formula & symmetry & theory & result \\
\hline
Er2Ru2Pb & Cmmm & r2SCAN & volume 22.6 Å³/atom \\
orthorhombic AgZnGaTe3 & C2221 & r²SCAN+rVV10 & hole mass in the heaviest direction 0.57 mₑ; holes' distance to the next band at their edge 0.03 eV; electrons' least distance to the next band, among the states near their edge 0.69 eV; holes' least distance to the next band, among the states near their edge 0.01 eV; distance from the electrons' edge to the other spin's 0.00 eV; distance from the holes' edge to the other spin's 0.00 eV \\
monoclinic BiNbO4 (bismuth orthoniobate) & P2/c & PBE & electronic permittivity 6.81; lowest optical vibration at Γ 51 cm⁻¹; highest vibration at Γ, with the longitudinal shift 750 cm⁻¹; total width of the hyperbolic ranges 411 cm⁻¹ \\
LuZrNS & R3m & PBE & shear modulus 106 GPa; Young's modulus 258 GPa \\